First-principles data

## CdSe (cadmium selenide) (P4_2/mnm, #136)
bond-order (force field) results
volume of the conventional unit cell: 235.4 Å³
number of atoms in the cell: 8

## Zr2Co2Li (Immm, #71)
DFT (r2SCAN) results
volume of the conventional unit cell (Z = 2): 155.8 Å³
volume per atom: 15.58 Å³

## rock-salt aluminum nitride
MEAM (force field) results
volume of the conventional unit cell (Z = 4): 68.48 Å³
volume per atom: 8.560 Å³

## Ti5Al2 (Cmmm, #65)
DFT (r2SCAN) results
volume of the conventional unit cell (Z = 2): 236.2 Å³

## BaFeRhP2 (I-4m2, #119)
DFT-PBEsol results
volume of the conventional unit cell: 182.9 Å³
number of atoms in the cell: 10

## CuI (cuprous iodide) (P3m1, #156)
HSE06+D3 results
volume of the conventional unit cell (Z = 6): 304.0 Å³

## Y2PuRu (P4/mmm, #123)
DFT-PBE results
volume of the conventional unit cell (Z = 1): 102.8 Å³

## Ti3NbP5 (P-3m1, #164)
r2SCAN+rVV10 results
volume of the conventional unit cell (72 atoms): 1123 Å³

## Ca3AsSb (Pm-3m, #221)
DFT-PBE results
volume of the conventional unit cell (5 atoms): 165.3 Å³

## InMo3F12 (P2_1/c, #14)
DFT (r2SCAN) results
volume of the conventional unit cell (32 atoms): 457.0 Å³

## NbVB2 (Pm, #6)
PET-MAD-S 1.6 (machine-learned potential) results
volume of the conventional unit cell (4 atoms): 41.23 Å³

## I (iodine) (I4/mmm, #139)
r2SCAN+D3 results
volume of the conventional unit cell: 94.26 Å³
number of atoms in the cell: 2